When tetragonal CuGeNbSi in No. 129 is calculated with r2SCAN, the convex hull distance ΔE_hull is 42 meV/atom, the atomisation energy per atom is 5.07 eV atom⁻¹, the density of states at the Fermi energy is 0.22 per eV per atom, the Sommerfeld constant without mass enhancement is 2.12 mJ/(mol K²) and the ρ is 7.33 g cm⁻³.
We ran r2SCAN on trigonal Cu3MgSc2 in No. 164 and found that its convex hull distance ΔE_hull is 11 meV/atom, its atomisation energy per atom is 3.79 eV atom⁻¹, its density of states at the Fermi energy is 0.60 per eV per atom, its Sommerfeld constant without mass enhancement is 8.52 mJ/(mol K²) and its ρ is 5.16 g cm⁻³.
When a-Se0.59Si0.41 is calculated with r2SCAN+rVV10 (remark: a learned potential made the glass), the vibrational entropy (300 K) is 3.91 k_B per atom and the zero-point energy per atom is 42.1 meV/atom.
When clathrate-II CsGe17Na2 is calculated with r2SCAN, the convex hull distance ΔE_hull is 3 meV/atom, the atomisation energy per atom is 3.51 eV atom⁻¹, the density of states at the Fermi energy is 0.31 per eV per atom, the Sommerfeld constant without mass enhancement is 14.4 mJ/(mol K²) and the ρ is 4.98 g cm⁻³.
We ran r2SCAN on CrRh2Zn in P4/mmm and found that its convex hull distance ΔE_hull is 12 meV/atom, its atomisation energy per atom is 4.27 eV atom⁻¹, its density of states at the Fermi energy is 0.58 per eV per atom, its Sommerfeld constant without mass enhancement is 5.48 mJ/(mol K²) and its ρ is 9.98 g cm⁻³.
When trigonal HgSeSn in No. 156 is calculated with r2SCAN+rVV10, the molar heat capacity at constant volume at 50 K is 50.1 J/(mol K), the molar heat capacity at constant volume at 100 K is 66.6 J/(mol K), the molar heat capacity at constant volume at 200 K is 72.6 J/(mol K), the molar heat capacity at constant volume at 298 K is 73.8 J/(mol K), the molar heat capacity at constant volume at 600 K is 74.7 J/(mol K) and the molar heat capacity at constant volume at 1000 K is 74.7 J/(mol K).
We ran PBEsol on YAlN2 in C2/m and found that its lowest q = 0 optical phonon frequency ν_opt (minus sign if imaginary) is 154.9 cm^-1, its mean electronic dielectric constant ε∞ is 6.050, its mean linear expansion coefficient α at 300 K is 4.487 ×10⁻⁶ K⁻¹, its macroscopic Grüneisen parameter at 300 K is 0.779, its heat capacity at 300 K under constant pressure is 73.16 J/(mol K) and its S_298.15 is 66.48 J/(mol K).
We ran r2SCAN on monoclinic Au3Sn2Sr in No. 12 and found that its convex hull distance ΔE_hull is 36 meV/atom, its atomisation energy per atom is 3.57 eV atom⁻¹, its density of states at the Fermi energy is 0.30 per eV per atom, its Sommerfeld constant without mass enhancement is 4.20 mJ/(mol K²), its ρ is 10.95 g cm⁻³ and its formation energy with SOC is -0.474 eV atom⁻¹.
We ran r2SCAN on orthorhombic BaGeNi2 in No. 59 and found that its molar heat capacity at constant volume at 50 K is 36.8 J/(mol K), its molar heat capacity at constant volume at 100 K is 68.8 J/(mol K), its molar heat capacity at constant volume at 200 K is 89.6 J/(mol K), its molar heat capacity at constant volume at 298 K is 94.8 J/(mol K), its molar heat capacity at constant volume at 600 K is 98.4 J/(mol K) and its molar heat capacity at constant volume at 1000 K is 99.2 J/(mol K).
We ran r2SCAN+U on Ti4CO5 in C2/m and found that its convex hull distance ΔE_hull is 53 meV/atom, its density of states at the Fermi energy is 0.31 per eV per atom, its Sommerfeld constant without mass enhancement is 7.4 mJ/(mol K²) and its ρ is 4.30 g cm⁻³.
When hexagonal Au3Pd3Zn2 in No. 189 is calculated with r2SCAN, the convex hull distance ΔE_hull is 32 meV/atom, the atomisation energy per atom is 3.51 eV atom⁻¹, the density of states at the Fermi energy is 0.27 per eV per atom, the Sommerfeld constant without mass enhancement is 5.12 mJ/(mol K²), the ρ is 13.83 g cm⁻³ and the formation energy with SOC is -0.324 eV atom⁻¹.
When rhombohedral CHf8N4 in No. 166 is calculated with r2SCAN, the convex hull distance ΔE_hull is 59 meV/atom, the atomisation energy per atom is 7.34 eV atom⁻¹, the density of states at the Fermi energy is 0.45 per eV per atom, the Sommerfeld constant without mass enhancement is 13.9 mJ/(mol K²), the ρ is 13.26 g cm⁻³ and the formation energy with SOC is -1.367 eV atom⁻¹.
When monoclinic In2OTi6 in No. 12 is calculated with r2SCAN, the convex hull distance ΔE_hull is 0.0 meV/atom, the atomisation energy per atom is 4.81 eV atom⁻¹, the density of states at the Fermi energy is 0.47 per eV per atom, the Sommerfeld constant without mass enhancement is 10.08 mJ/(mol K²) and the ρ is 6.03 g cm⁻³.
We ran PBEsol+DMFT on orthorhombic Si6TiZr2 in No. 21 and found that its γel is 9.432 mJ/(mol K²).
When tetragonal BiGaNi5 in No. 123 is calculated with r2SCAN, the convex hull distance ΔE_hull is 106 meV/atom, the atomisation energy per atom is 4.11 eV atom⁻¹, the density of states at the Fermi energy is 0.50 per eV per atom, the Sommerfeld constant without mass enhancement is 8.26 mJ/(mol K²), the ρ is 10.1 g cm⁻³ and the formation energy with SOC is -0.034 eV atom⁻¹.
We ran r2SCAN+rVV10 on RaAs3 in C2/m and found that its convex hull distance ΔE_hull is 8 meV/atom, its atomisation energy per atom is 3.43 eV atom⁻¹, its density of states at the Fermi energy is 0.04 per eV per atom, its Sommerfeld constant without mass enhancement is 0.36 mJ/(mol K²), its ρ is 6.44 g cm⁻³ and its formation energy with SOC is -0.719 eV atom⁻¹.
When tetragonal Ga3La2Pt4Sb in No. 115 is calculated with r2SCAN, the convex hull distance ΔE_hull is 33 meV/atom, the atomisation energy per atom is 5.21 eV atom⁻¹, the density of states at the Fermi energy is 0.50 per eV per atom, the Sommerfeld constant without mass enhancement is 11.8 mJ/(mol K²), the ρ is 11.33 g cm⁻³ and the formation energy with SOC is -1.026 eV atom⁻¹.
We ran r2SCAN on tetragonal Ga3LaPt4Sr2 in No. 115 and found that its convex hull distance ΔE_hull is 97 meV/atom, its atomisation energy per atom is 4.79 eV atom⁻¹, its density of states at the Fermi energy is 0.65 per eV per atom, its Sommerfeld constant without mass enhancement is 15.2 mJ/(mol K²), its ρ is 9.78 g cm⁻³ and its formation energy with SOC is -0.881 eV atom⁻¹.
We ran r2SCAN on CaZnSi in P63/mmc and found that its convex hull distance ΔE_hull is 0.0 meV/atom, its atomisation energy per atom is 3.27 eV atom⁻¹, its density of states at the Fermi energy is 0.14 per eV per atom, its Sommerfeld constant without mass enhancement is 0.96 mJ/(mol K²) and its ρ is 3.51 g cm⁻³.
We ran r2SCAN on rhombohedral BiNTi6 in No. 166 and found that its convex hull distance ΔE_hull is 74 meV/atom, its atomisation energy per atom is 4.96 eV atom⁻¹, its density of states at the Fermi energy is 0.68 per eV per atom, its Sommerfeld constant without mass enhancement is 12.88 mJ/(mol K²), its ρ is 6.45 g cm⁻³ and its formation energy with SOC is -0.552 eV atom⁻¹.
When La4CoAl in F-43m is calculated with r2SCAN, the convex hull distance ΔE_hull is 41 meV/atom, the atomisation energy per atom is 4.17 eV atom⁻¹, the density of states at the Fermi energy is 1.01 per eV per atom, the Sommerfeld constant without mass enhancement is 14.28 mJ/(mol K²) and the ρ is 6.35 g cm⁻³.
When Ba2Au7Al12 in P-6 is calculated with r2SCAN, the convex hull distance ΔE_hull is 67 meV/atom, the atomisation energy per atom is 3.88 eV atom⁻¹, the density of states at the Fermi energy is 0.32 per eV per atom, the Sommerfeld constant without mass enhancement is 15.5 mJ/(mol K²), the ρ is 8.14 g cm⁻³ and the formation energy with SOC is -0.523 eV atom⁻¹.
We ran r2SCAN on GaAl4As4Sb in Imm2 and found that its mean linear expansion coefficient α at 300 K is 4.324 ×10⁻⁶ K⁻¹, its macroscopic Grüneisen parameter at 300 K is 0.594, its heat capacity at 300 K under constant pressure is 224.0 J/(mol K) and its S_298.15 is 295.7 J/(mol K).
We ran PBEsol+DMFT on rhombohedral C2NbTa2 in No. 166 and found that its γel is 3.455 mJ/(mol K²).
We ran r2SCAN on orthorhombic Ni3PtZr4 in No. 25 and found that its convex hull distance ΔE_hull is 14 meV/atom, its atomisation energy per atom is 5.93 eV atom⁻¹, its density of states at the Fermi energy is 0.48 per eV per atom, its Sommerfeld constant without mass enhancement is 9.04 mJ/(mol K²), its ρ is 8.84 g cm⁻³ and its formation energy with SOC is -0.630 eV atom⁻¹.
We ran r2SCAN on orthorhombic ordered IrGa0.5Al1.5 in No. 26 and found that its convex hull distance ΔE_hull is 42 meV/atom, its atomisation energy per atom is 5.40 eV atom⁻¹, its density of states at the Fermi energy is 0.23 per eV per atom, its Sommerfeld constant without mass enhancement is 1.62 mJ/(mol K²), its ρ is 10 g cm⁻³ and its formation energy with SOC is -0.736 eV atom⁻¹.
We ran r2SCAN on cubic trimagnesium diphosphide (Mg3P2) in No. 206 and found that its molar heat capacity at constant volume at 50 K is 15.5 J/(mol K), its molar heat capacity at constant volume at 100 K is 53.0 J/(mol K), its molar heat capacity at constant volume at 200 K is 95.5 J/(mol K), its molar heat capacity at constant volume at 298 K is 110.0 J/(mol K), its molar heat capacity at constant volume at 600 K is 121.0 J/(mol K) and its molar heat capacity at constant volume at 1000 K is 123.5 J/(mol K).
We ran r2SCAN on tetragonal In6LaPd in No. 123 and found that its convex hull distance ΔE_hull is 45 meV/atom, its atomisation energy per atom is 3.25 eV atom⁻¹, its density of states at the Fermi energy is 0.30 per eV per atom, its Sommerfeld constant without mass enhancement is 5.76 mJ/(mol K²) and its ρ is 7.69 g cm⁻³.
When a-Al0.41La0.3Y0.21Hf0.08O1.54 is calculated with r2SCAN+rVV10 (remark: a learned potential made the glass), the vibrational entropy (300 K) is 2.39 k_B per atom and the zero-point energy per atom is 69.6 meV/atom.
When the (100) surface of MoCo3 in Pmmn (6.0 Å film) is calculated with PBEsol+DMFT, the γel is 44.12 mJ/(mol K²).
When orthorhombic Cs2H4Zn in No. 62 is calculated with r2SCAN, the molar heat capacity at constant volume at 50 K is 54.6 J/(mol K), the molar heat capacity at constant volume at 100 K is 72.8 J/(mol K), the molar heat capacity at constant volume at 200 K is 95.9 J/(mol K), the molar heat capacity at constant volume at 298 K is 113.4 J/(mol K), the molar heat capacity at constant volume at 600 K is 144.2 J/(mol K) and the molar heat capacity at constant volume at 1000 K is 161.0 J/(mol K).
When tetragonal Ca2Co7LuP3 in No. 119 is calculated with PBEsol+DMFT, the γel is 72.81 mJ/(mol K²).